crystal & symmetry & method & remark & result \\
\hline
tin sesquioxide & #148 & r2SCAN+rVV10 & - & vibrational Helmholtz energy A$_{vib}$ at 50 K 61 meV atom⁻¹; vibrational Helmholtz energy A$_{vib}$ at 100 K 59 meV atom⁻¹; vibrational Helmholtz energy A$_{vib}$ at 200 K 47 meV atom⁻¹; vibrational Helmholtz energy A$_{vib}$ at 298 K 28 meV atom⁻¹; vibrational Helmholtz energy A$_{vib}$ at 600 K -67 meV atom⁻¹; vibrational Helmholtz energy A$_{vib}$ at 1000 K -250 meV atom⁻¹ \\
MgPdPt2O6 & Cmmm & r2SCAN + SOC & The undoped crystal's own electrons and holes change the coefficient by 10 μV/K or more up to 10¹⁹ per cm³ at 900 K, and the second set's often at heavier doping and lower temperature too. Those values hang on the gap, and on giving electrons and holes the same relaxation time. r2SCAN usually makes a gap too narrow. HSE06 gives these bands a gap of 2.18 eV & undoped Seebeck coefficient at 600 K 355 μV/K; undoped Seebeck coefficient at 900 K 238 μV/K \\